compound & symmetry & theory & DOS at the Fermi level [per eV per atom] \\
\hline
Sc3Ag2In4 & C2/m & r2SCAN & 0.50 \\
Hf2CBi2 & R-3m & r²SCAN+rVV10 & 0.32 \\
La₂IrCu₃Ga₄ & #115 & r2SCAN & 0.56 \\
Mg6GaO8 & Fm-3m & r2SCAN & 0.27 \\
Pd₇Cu₄In & #2 & r2SCAN & 0.38 \\
Ba₃Pd₄Sb₄ & #12 & r²SCAN+rVV10 & 0.45 \\
BaZn2Ga3 & P6/mmm & r2SCAN & 0.36 \\
Sc12ZnAl3 & P4/mmm & r2SCAN & 0.87 \\
Mn₂GeTe₄ & #62 & r²SCAN+rVV10 & 0.11 \\
Ti4CrMn5 & P4/mmm & r2SCAN & 0.82 \\
MgFeGe₄ & #140 & r2SCAN & 0.19 \\
Sc₃Zr₃Al₂ & #47 & r2SCAN & 0.84 \\
La5MgIn3 & P63/mcm & r2SCAN & 0.72 \\
La₆BiP₂Se₃ & #12 & r²SCAN+rVV10 & 0.39 \\
TlBi2 & P6/mmm & r²SCAN+rVV10 & 0.46 \\
LiV₂B₆ & #191 & r2SCAN & 0.28 \\
CoNiIr₂ & #12 & r2SCAN & 0.98 \\
Y₂Pd₄ZnGe₃ & #115 & r2SCAN & 0.46 \\
Ca3Au4In & R-3m & r2SCAN & 0.40 \\
Ca₂Rh₄Ga₃Ge & #115 & r2SCAN & 0.38 \\
SrPd₂GaSn & #129 & r2SCAN & 0.54 \\
ScZr₄Zn₅ & #123 & r2SCAN & 0.53 \\
La4BiSb2Te & P2/m & r²SCAN+rVV10 & 0.29 \\
MnIrSb₆ & #12 & r²SCAN+rVV10 & 0.33 \\